compound	space group	functional	remark	total spin moment [μB per formula unit]
SrFe$_{2}$HfO$_{6}$	R3, No. 146	r2SCANh	-	0.00
Ca$_{6}$La$_{3}$C	R$\bar{3}$m, No. 166	DFT-PBE	-	0.00
MnSb2	P43212	r2SCAN+rVV10	-	0.00
Hf3Rh	I-42m	DFT-PBEsol	-	0.00
cubic CrN	-	DFT (LDA)	in its own antiferromagnetic order	0.00
Ta$_{4}$Nb$_{4}$NiBeSi$_{2}$	P4/nbm, No. 125	DFT-r2SCAN	-	0.00
Co5Ga2As2	R-3m	DFT-r2SCAN	-	7.37
TiTa$_{2}$Mo	Immm, No. 71	r2SCAN+rVV10	-	0.00
AgCrSnSe$_{4}$	Imma, No. 74	DFT-r2SCAN	-	0.00
KNa$_{2}$NiF$_{5}$	P4/mbm, No. 127	PBE+U	another spin order may be lower	2.00
CsGaCl$_{4}$	I4$_{1}$/a, No. 88	DFT-PBE	-	0.00
LaEu3Po4	Pm-3m	DFT-r2SCAN	another spin order may be lower	21.28
Hf$_{2}$CrN	P6$_{3}$/mmc, No. 194	DFT-HSE06	not the ground state	4.20
Cs$_{2}$SnGeBr$_{6}$	P2$_{1}$/m, No. 11	r2SCAN+rVV10	-	0.00
Cs$_{5}$Mo$_{4}$SbO$_{16}$	P$\bar{1}$, No. 2	DFT-r2SCAN	-	0.00
HoScOs4	P63mc	DFT-r2SCAN	4f moments left out	0.00